| Compound | Space group | Theory | Remark | Result |
|---|---|---|---|---|
| Cd₂Zn | No. 139 | PBE | - | unit cell volume (6 atoms) 121.1 Å³; volume per atom 20.18 Å³ |
| SrCaZr₂O₆ | No. 44 | PBE | - | unit cell volume 278.5 Å³; number of atoms in the cell 20 |
| BiGa₂FeO₆ | No. 146 | r2SCAN+rVV10 | not the ground state | unit cell volume (hexagonal axes) 328.0 Å³; number of atoms in the cell 30; volume per atom 10.93 Å³ |
| Mo2Cr3Si | P63/mmc | r2SCAN | - | unit cell volume (Z = 2) 154.0 Å³ |